First-principles data

* amorphous Hf-Sr-Lu-O (cation ratio Hf:Sr:Lu = 62:23:15): r2SCAN with HSE06's shift (remark: a learned potential made the glass) calculated Tauc gap 5.437 eV, refractive index at 633 nm 1.998
* monoclinic InZrF5 in P21/c: DFT-r2SCAN distance to the next valence band 0.00 eV
* Ba4Au2SbP in P2/m: PET-OMat-S+D3(BJ) (machine-learned potential) shear modulus (Hill average) 12.83 GPa, Young's modulus (Hill average) 32.58 GPa, Poisson's ratio (Hill average) 0.270, longitudinal speed of sound in a polycrystal 2.608 km/s, transverse speed of sound in a polycrystal 1.464 km/s, elastic Debye temperature 144.3 K
* C18H19N in C2: r2SCAN+rVV10 energy of formation -0.03 eV/atom
* LaMn2Si in R3m: DFT-r2SCAN net moment 0.00 μB/atom
* tetragonal U2OsC2 in I4/mmm: DFT-r2SCAN reflectance (450 nm) 51 %, reflectance (550 nm) 54 %, reflectance (633 nm) 55 %, reflectance (650 nm) 56 %
* rhombohedral Sr2SSe in R3m: OFR2 volume 28.5 Å³/atom
* Nb3Pd4 in I4/mmm: DFT-PBEsol calculated band gap 0.00 eV
* cubic CaF2 in Fm-3m, -0.5% uniaxial strain along [111]: TASK mean electron mass 2.22 m_e
* SeCl4 in C2/c: r2SCAN0 calculated band gap 4.89 eV
* monoclinic BaCuZnF7 in P21/c: DFT-r2SCAN nearest neighbours (Cu–F) 1.85 Å, nearest neighbours (Zn–F) 1.90 Å, nearest neighbours (Ba–F) 2.61 Å
* rhombohedral SrCa2Pd6PtB2 in R-3m: DFT-r2SCAN field gradient Vzz (B) -0.44 ×10²¹ V/m², field gradient's asymmetry (B) 0.00, quadrupole coupling size (B) 0.434 MHz, highest NQR line (B) 0.217 MHz
* Ba2LaWO6 in C2/m: r2SCAN+U elastic constant (C11) 204 GPa, elastic constant (C12) 78.1 GPa, elastic constant (C13) 106 GPa, elastic constant (C22) 204 GPa, elastic constant (C23) 102 GPa, elastic constant (C33) 199 GPa
* amorphous Si70Al30 oxynitride with 15% N: r2SCAN+rVV10 (remark: a learned potential made the glass) Cahill-Pohl minimum thermal conductivity at 300 K 1.2 W/(m K), Cahill-Pohl minimum thermal conductivity at high temperature 1.5 W/(m K), longitudinal speed of sound 7.03 km/s, transverse speed of sound 4.06 km/s
* trigonal K2AgRhH6 in P-3m1: DFT-HSE06 density 3.168 g/cm³, mean distance to the nearest neighbour 1.950 Å, lattice constant a 5.781 Å, lattice constant c 5.343 Å, mean distance from the K site to its 9 nearest neighbours 2.879 Å
* tetragonal BaZnS2 in P42/m: optB88-vdW elastic constant C44 19.43 GPa, highest zone-centre vibration of the computed cell 298.5 cm⁻¹, Poisson's ratio (Hill average) 0.299, longitudinal speed of sound in a polycrystal 3.809 km/s, transverse speed of sound in a polycrystal 2.038 km/s, elastic Debye temperature 214.1 K